VO₂F (Pbcm); r²SCAN+rVV10; electrons per atom (filled shells, V 3d) 2.9; band centre from the valence band top (filled shells, V 3d) -2.97 eV; electrons per atom (filled shells, O 2p) 4.6; band centre from the valence band top (filled shells, O 2p) -1.79 eV; electrons per atom (filled shells, F 2p) 5.5; band centre from the valence band top (filled shells, F 2p) -3.01 eV
Bi2Al4O9 (Pbam), As substituting for O (site 3 of 4), 1 in 18; LDA (remark: doubtful: it includes the strain energy of another functional's geometry); substitution energy 8.23 eV
PtSSe (R3̄m), 2D slab, 4L; optB88-vdW; surface electron affinity 5.25 eV
FeMg₃Si₂O₈ (Pmc2₁); r²SCAN+U; electron density of states mass 0.56 m_e; effective density of conduction states at 300 K 1.1e+19 per cm³; distance to the next conduction band of its spin 0.29 eV; hole density of states mass 35 m_e; effective density of valence states at 300 K 5.2e+21 per cm³; distance to the next valence band of its spin 0.00 eV